First-principles data

* CuLaGe2 (Cmcm): r2SCAN phonon energy below which half of the resistivity at 77 K lies 10 meV
* MgSO4·H2O (C2/c), Li_Mg defect: DD-RSH-CAM (remark: further charges may be stable) transition level above valence band (0/-1) 2.89 eV, transition level below conduction band (0/-1) 7.91 eV
* ZnPt2Ca2 (C2/c): r2SCAN interband ε2 (0.5 eV) 60, interband ε2 (0.75 eV) 47, interband ε2 (1 eV) 30, interband ε2 (1.25 eV) 19, interband ε2 (1.5 eV) 15, interband ε2 (2 eV) 12
* AuNi2Se3 (P-3m1): r2SCAN absorption of a small sphere in water (400 to 700 nm) 17 μm²/μm³, absorption of a small sphere in water (700 to 1350 nm) 3.8 μm²/μm³
* In3AgZr12 (P4/mmm): r2SCAN plasma frequency 3.06 eV, rms Fermi velocity 2.84 ×10⁵ m/s, resistivity times mean free path 16.4 ×10⁻¹⁶ Ω m², lowest plasma frequency 2.99 eV, highest plasma frequency 3.09 eV, resistivity times mean free path along best axis 15.7 ×10⁻¹⁶ Ω m²
* MnTeO4 (P21/c): r²SCAN+U energy above hull 26 meV/atom, density 5.75 g/cm³, formation energy with spin-orbit coupling -1.499 eV/atom
* AlBa3O4 (Pnma): r2SCAN electrons outside the atoms per formula unit 0.28
* EuCsTe3O8 (P-1): r2SCAN energy of formation -1.68 eV/atom